TaW3Mo4 [Pmmm], (100) biaxial strain, ε = -0.75% by PBEsol (remark: doubtful) → energy difference ΔE with respect to the unstrained lattice 3.169 meV atom⁻¹
BaLaCu4 [P6/mmm] by PET-OMat-S (machine-learned potential) → frequency of the lowest Γ-point optical mode (negative values denote imaginary frequencies) 61.86 cm⁻¹
Pd3Ag [Cmmm] by r2SCAN → imaginary part of the interband dielectric function at 3 eV 9.0, imaginary part of the interband dielectric function at 5 eV 5.0
Pt7InBi2P2 [I4/mmm] by r2SCAN → C11 218 GPa, C12 145 GPa, C13 98.0 GPa, C33 237 GPa, C44 39.3 GPa, C66 98.6 GPa
Sr2MnOS3 [P21] by r2SCAN → computed smallest direct band-gap energy Eg,dir 2.30 eV
Sc2TeS2 [Immm], (010) surface, top layer Sc2TeS2, then Sc2TeS2 by r2SCAN+rVV10 → average surface stress (fxx + fyy)/2 (positive in tension) 0.9 N/m
Ag2Pb3Se4 [C2/m] by r2SCAN+rVV10 → energy above the convex hull 33 meV atom⁻¹, cohesion energy 3.39 eV per atom, volumetric mass density 8.35 g/cm³, formation energy per atom including spin-orbit coupling -0.384 eV per atom
Ca3Ag4In4 [Immm] by r2SCAN → Ag 4d PDOS per atom integrated over occupied states 9.8, centre of gravity of the occupied Ag 4d states with respect to the Fermi energy -5.27 eV, In 5s PDOS per atom integrated over occupied states 1.4, centre of gravity of the occupied In 5s states with respect to the Fermi energy -5.59 eV, In 5p PDOS per atom integrated over occupied states 2.7, centre of gravity of the occupied In 5p states with respect to the Fermi energy -2.55 eV
WTi2VC4 [R-3m], neutral carbon monovacancy (next to 3 Ti and 3 V), calculated in a cell of 32 atoms by r2SCAN → density of states within about 0.4 eV of the Fermi energy 0.379 states/eV per atom
Sr2Ru2As2N [C2/m] by r2SCAN → modulus of rigidity 42.4 GPa, E 109 GPa, lateral contraction ratio ν 0.28, volumetric mass density 6.49 g/cm³, bulk modulus (K) 80.6 GPa, universal anisotropy index A^U 0.77
ringwoodite (dimagnesium silicate) by r2SCAN → computed smallest direct band-gap energy Eg,dir 5.96 eV; vs observed: Mg2SiO4 (forsterite, Pnma): band gap = 7.8 eV
LiZn2InSe4 [I-42m] by HISS → computed VBM–CBM gap 2.91 eV
Zr3MoC4 [I4/mmm] by PBEsol → formation energy from the elements -0.68 eV per atom
CaTe(100)/Cu2MgSiS4(010) by r2SCAN+rVV10 → work of separation W_sep 0.362 J/m², minimum interfacial distance 2.63 angstrom, interface dipole potential -0.356 eV
VTl2F4 [I4/mmm], (001) biaxial strain, ε = +0.8% by r2SCAN → frequency of the lowest Γ-point optical mode (negative values denote imaginary frequencies) 34.18 cm⁻¹
Ta2B contact on ZnO(0001) by r2SCAN with HSE06 band edges (remark: this method failed its lab check) → barrier height ΦBn -0.80 eV, barrier height ΦBp 3.30 eV
Na4ZrMo4O16 [I41/a] by r2SCAN → energy above the convex hull 0.0 meV atom⁻¹, cohesion energy 5.52 eV per atom, volumetric mass density 3.85 g/cm³
CrRh [Amm2] by HSE06 → density of states within about 0.4 eV of the Fermi energy 0.465 states/eV per atom
zinc(II) chloride [I-42d], CB electrons by r2SCAN + spin-orbit coupling → peak thermoelectric power factor per relaxation time at 300 K 2.7 ×10¹⁰ W/(m K² s), peak thermoelectric power factor per relaxation time at 600 K 7.4 ×10¹⁰ W/(m K² s), peak thermoelectric power factor per relaxation time at 900 K 13 ×10¹⁰ W/(m K² s)
alpha-Ga4GeO8 [C2/m], (20-1) surface, ending in O over Ga by r2SCAN → ESS − EV (filled surface states) 1.00 eV, average surface stress (fxx + fyy)/2 (positive in tension) 1.4 N/m
perovskite gadolinium orthochromite by r2SCAN+U (remark: without LO-TO splitting) → ω_max(Γ) 706 cm⁻¹
MnIr3Al2 [P-3m1] by r2SCAN → net magnetization 0.00 Bohr magnetons per atom
blödite-type Na2Cd(SO4)2·4H2O by r2SCAN → energy above the convex hull 1 meV atom⁻¹, cohesion energy 3.91 eV per atom, volumetric mass density 2.72 g/cm³
gamma-Bi2MoO6, temperature: 900, bands: hse06, carriers: electrons, doping: 19 by strained cells' levels (r2SCAN, without spin-orbit coupling) → electron deformation potential 2.3 eV